Task: estimate the GW (G0W0@r2SCAN) result for AgCuAl2Te4 (space group I-4).
Answer: QP renormalization factor Z_VBM 0.75 and Z factor at the conduction band edge 0.79